β-gallium(III) selenide by MS2 → unit cell volume (20 atoms) 502.6 Å³, volume per atom 25.13 Å³
AgCuPd2Ca4P4 (Imm2) by PET-OMat-S (machine-learned potential) → volume of the conventional unit cell 483.2 Å³, number of formula units Z 2
NiTiSi (P-62m) by PBEsol → unit-cell volume (Z = 3) 115.1 Å³, volume per atom 12.79 Å³
RbSi (P3m1) by vdW-DF → volume of the conventional unit cell (Z = 2) 151.1 Å³
NaGeAs (P6_3mc) by r2SCAN → unit cell volume 140.6 Å³, number of formula units Z 2
Zn3Se2Te (Pmm2) by Stillinger-Weber (force field) → unit cell volume (Z = 2) 296.8 Å³, volume per atom 24.73 Å³
Al6Ru5Mn (Immm) by r2SCAN → conventional cell volume (Z = 2) 321.6 Å³
HfZr2CN2 (Immm) by PBE → volume of the conventional unit cell (Z = 2) 147.6 Å³, volume per atom 12.30 Å³
Ti2HfSiO8 (Cmm2) by PBEsol → unit-cell volume (Z = 2) 245.1 Å³
LaAg (Pm-3m) by PET-OMAD-S (machine-learned potential) → unit cell volume (2 atoms) 53.41 Å³
NaSbSe2 (C2/m) by HSE06 → cell volume V 205.2 Å³, number of formula units Z 2
TaZrSi (I4/mmm) by r2SCAN+SOC → unit-cell volume (12 atoms) 217.7 Å³